First-principles data

* intermetallic TiV2Pt9 [P4/mmm, No. 123]: r2SCAN meta-GGA C11 366 GPa, C12 196 GPa, C13 195 GPa, C33 366 GPa, C44 141 GPa, C66 143 GPa
* C7H6NNaO3S2 [P212121]: r²SCAN+rVV10 C44 11.2 GPa, C55 7.1 GPa, C66 12.0 GPa
* (C8H14N2)Cl2 [P-1, No. 2]: r²SCAN+rVV10 C45 -2.0 GPa, C46 -2.1 GPa, C56 -1.4 GPa
* CuP15 (copper phosphide) [P-1, No. 2]: r²SCAN+rVV10 C11 59.0 GPa, C12 33.3 GPa, C13 7.0 GPa, C22 147 GPa, C23 16.6 GPa, C33 42.1 GPa
* intermetallic MgNiPdAl [F-43m, No. 216]: r2SCAN meta-GGA C11 164 GPa, C12 121 GPa, C44 82.0 GPa
* ZnSb4(NH3)6S7 [P-1, No. 2]: r²SCAN+rVV10 C45 0.5 GPa, C46 -1.6 GPa, C56 0.8 GPa
* intermetallic Nb2Zn3Ga [R-3m, No. 166]: r2SCAN meta-GGA C11 305 GPa, C12 92.4 GPa, C13 90.0 GPa, C33 273 GPa, C44 109 GPa, C14 -3.3 GPa
* intermetallic BaSr4Ca [P4/mmm, No. 123]: r2SCAN meta-GGA C11 14.7 GPa, C12 12.7 GPa, C13 9.0 GPa, C33 16.5 GPa, C44 12.4 GPa, C66 14.8 GPa
* cupric thiocyanate [P-1, No. 2]: r²SCAN+rVV10 C24 4.1 GPa, C25 0.2 GPa, C26 26.3 GPa, C34 -0.4 GPa, C35 -2.0 GPa, C36 -0.1 GPa
* Sr5CaAl2O8F2 [Fmm2, No. 42]: r2SCAN meta-GGA C11 172 GPa, C12 69.9 GPa, C13 51.4 GPa, C22 213 GPa, C23 62.4 GPa, C33 180 GPa
* Ti2SbSe2 [R-3m, No. 166]: r²SCAN+rVV10 C11 90.7 GPa, C12 31.2 GPa, C13 21.6 GPa, C33 58.4 GPa, C44 15.6 GPa, C14 -6.4 GPa
* Mn4NiAuN2 (manganese nickel gold nitride) [P-6m2, No. 187]: r2SCAN meta-GGA C11 234 GPa, C12 91.4 GPa, C13 94.7 GPa, C33 258 GPa, C44 74.4 GPa
* delta-tungsten(VI) oxide: r2SCAN meta-GGA C45 4.1 GPa, C46 3.9 GPa, C56 -7.8 GPa
* intermetallic YPd4 [I4/m, No. 87]: r2SCAN meta-GGA C16 -24.0 GPa
* MnCoB2 (manganese cobalt boride) [Pmn21, No. 31]: r2SCAN meta-GGA C44 163 GPa, C55 209 GPa, C66 199 GPa
* intermetallic Sc4NiIr2Zn [R-3m, No. 166]: r2SCAN meta-GGA C11 214 GPa, C12 104 GPa, C13 92.1 GPa, C33 224 GPa, C44 47.9 GPa, C14 -13.4 GPa
* BiSn4Te5 [I4/m]: r²SCAN+rVV10 (remark: elastically unstable) C11 87.7 GPa, C12 41.3 GPa, C13 14.1 GPa, C33 106 GPa, C44 1.1 GPa, C66 15.6 GPa
* La2CuSbS6 [P21/c, No. 14]: r2SCAN meta-GGA C11 78.6 GPa, C12 55.3 GPa, C13 68.7 GPa, C22 100 GPa, C23 70.3 GPa, C33 109 GPa
* SrSbF7 [P-1, No. 2]: r2SCAN meta-GGA C24 2.9 GPa, C25 1.4 GPa, C26 4.0 GPa, C34 -1.2 GPa, C35 -7.0 GPa, C36 1.3 GPa
* Tb2Mn3Si5 [P4/mnc]: r2SCAN meta-GGA C11 235 GPa, C12 35.5 GPa, C13 48.5 GPa, C33 219 GPa, C44 86.9 GPa, C66 94.8 GPa
* C12H30O24Sm2 [P-1, No. 2]: r²SCAN+rVV10 C44 10.0 GPa, C55 13.4 GPa, C66 9.2 GPa, C14 -2.6 GPa, C15 -6.1 GPa, C16 6.5 GPa
* intermetallic ScCu5 [P6/mmm, No. 191]: r2SCAN meta-GGA C11 199 GPa, C12 94.0 GPa, C13 95.7 GPa, C33 237 GPa, C44 50.1 GPa
* orthorhombic silver(I) nitrate: r2SCAN meta-GGA C44 7.3 GPa, C55 7.6 GPa, C66 13.9 GPa
* intermetallic Mg3Ag4Zn2 [C2/m, No. 12]: r2SCAN meta-GGA C44 24.1 GPa, C55 23.5 GPa, C66 38.6 GPa, C15 -23.8 GPa, C25 22.6 GPa, C35 0.3 GPa
* ScRuGa2 [P21/m]: r2SCAN meta-GGA C44 61.4 GPa, C55 40.9 GPa, C66 88.1 GPa, C15 -0.7 GPa, C25 7.3 GPa, C35 -6.6 GPa
* CaTiGeO5 [C2/c]: r2SCAN meta-GGA C11 180 GPa, C12 75.2 GPa, C13 61.7 GPa, C22 279 GPa, C23 85.1 GPa, C33 245 GPa
* BaZr2O5 (barium zirconium oxide) [C2/m, No. 12]: r2SCAN meta-GGA C44 76.8 GPa, C55 41.7 GPa, C66 52.3 GPa, C15 1.0 GPa, C25 -6.4 GPa, C35 -10.7 GPa
* ScTiIrGa [P4mm]: r2SCAN meta-GGA (remark: elastically unstable) C11 127 GPa, C12 165 GPa, C13 106 GPa, C33 142 GPa, C44 59.3 GPa, C66 62.8 GPa
* eldfellite (sodium iron(III) sulfate): r²SCAN+U C11 95.0 GPa, C12 40.3 GPa, C13 12.8 GPa, C22 176 GPa, C23 28.0 GPa, C33 47.9 GPa
* CaCuO2 (calcium copper oxide) [Cmcm, No. 63]: r2SCAN meta-GGA C44 110 GPa, C55 26.0 GPa, C66 18.7 GPa
* intermetallic BaCu3 [R-3m, No. 166]: r2SCAN meta-GGA C11 119 GPa, C12 50.7 GPa, C13 23.0 GPa, C33 90.3 GPa, C44 11.1 GPa, C14 6.7 GPa
* intermetallic ZrTaGa [P4/nmm, No. 129]: r2SCAN meta-GGA (remark: elastically unstable) C11 164 GPa, C12 171 GPa, C13 80.7 GPa, C33 294 GPa, C44 76.2 GPa, C66 122 GPa